| Crystal | Symmetry | Method | Result |
|---|---|---|---|
| ScNb4Mn5 | #123 | r²SCAN + spin-orbit coupling | magnetic anisotropy energy -0.26 meV per magnetic atom; spin magnetisation 0.39 T |
| Ti5FeCo6 | Immm | r²SCAN + spin-orbit coupling | magnetic anisotropy energy 0.0001 meV per magnetic atom; spin magnetisation 0.68 T |
| VRhIrGa | I-4m2 | r²SCAN + spin-orbit coupling | magnetic anisotropy energy 0.12 meV per magnetic atom; spin magnetisation 0.10 T |
| β-MnTe2O5 | - | r²SCAN + spin-orbit coupling | magnetic anisotropy energy 0.13 meV per magnetic atom |